According to revTPSS, hexagonal BeZnS2 (P63mc, No. 186) (remark: doubtful: it includes the strain energy of another functional's geometry) has an energy of formation of -0.9 eV per atom.
According to HSE06, rhombohedral CoPtF6 (R-3, No. 148) has an energy of formation of -1.9 eV per atom.
According to vdW-DF-cx, zavaritskite (BiOF) (P4/nmm) has an energy of formation of -1.9 eV per atom.
At the r2SCAN level, hexagonal Pd3Pt3Sn2Si (P-62m, No. 189) (spin polarization neglected) shows an energy of formation of -0.6 eV per atom.
According to r2SCAN+U+rVV10, hexagonal VO (P63/mmc, No. 194) has an energy of formation of -2.1 eV per atom. Measurements on VO (Fm-3m) find a formation enthalpy of -440 kJ/mol (298 K).
At the r2SCAN+D4 level, L-SbOF (Pnma) shows an energy of formation of -1.9 eV per atom.
According to r2SCAN+rVV10, RbLi2Bi (Fm-3m) has an energy of formation of -0.5 eV per atom.
At the r2SCAN level, orthorhombic LiBF4 (C2221, No. 20) shows an energy of formation of -3.2 eV per atom. In experiments on LiBF4 (orthorhombic), the formation enthalpy is -1876 kJ/mol (298.15 K).
According to PBE, hexagonal BaZnPb (P63/mmc, No. 194) has an energy of formation of -0.4 eV per atom.
According to r2SCAN, tetragonal TlPbSe2 (I-42m, No. 121) has an energy of formation of -0.4 eV per atom.
At the r2SCAN level, Ba2FeSnO6 (Cm) shows an energy of formation of -2.3 eV per atom.
At the r2SCAN level, monoclinic Li3SbO4 (C2/m, No. 12) shows an energy of formation of -2.0 eV per atom.